Simulation summary

We ran r2SCAN on Ni$_{3}$Cu$_{3}$Ga$_{2}$ in Pmmm (+3% biaxial strain in the (010) plane) and found that its longest center-to-vertex distance in the Cu coordination polyhedron is 2.588 Å and its out-of-plane strain normal to (010) is -3.741 %.